hybrid DFT (HSE06) run on MoZn2Al in P4/mmm finished: unit cell volume (Z = 1) = 57.43 Å³
DFT-PBEsol run on L10 FePd in P4/mmm finished: unit cell volume = 26.32 Å³, number of formula units Z = 1, volume per atom = 13.16 Å³
EAM (force field) run on W2Pd3Pt3 in C222 finished: unit cell volume = 252.7 Å³, number of formula units Z = 2
CHGNet 0.3.0 (machine-learned potential) run on 2H-SiC in P63mc finished: unit cell volume = 42.05 Å³, number of formula units Z = 2, volume per atom = 10.51 Å³